At the HSE06 level, Nb on Hf's site next to Sc on Hf's site in monoclinic HfO2 (space group P21/c) (remark: shallow levels aren't counted) shows a highest thermodynamically stable charge state of 1 e and a lowest stable charge state of -2 e.

At the HSE06 level, a vacancy of Al next to interstitial H in wurtzite AlN (space group P63mc) (remark: shallow levels aren't counted) shows a highest thermodynamically stable charge state of 1 e and a lowest stable charge state of -2 e.

According to HSE06, the complex formed by a vacancy on the N sublattice and H at an interstitial site in hexagonal BN (remark: shallow levels aren't counted) has a highest thermodynamically stable charge state of 2 e and a lowest stable charge state of -1 e.

At the HSE06 level, the complex formed by an As dopant on a Ge site and a Sb dopant on a Ge site in rutile GeO2 (remark: shallow levels aren't counted) shows a highest thermodynamically stable charge state of 2 e and a lowest stable charge state of 0 e.